DFT results

Ba₂AgAuSb₂ (Pc, No. 7) by r2SCAN+SOC (remark: doubtful: it includes the strain energy of another functional's geometry) → mixing energy relative to BaAgSb and BaAuSb in the I41md structure 2.343 meV atom⁻¹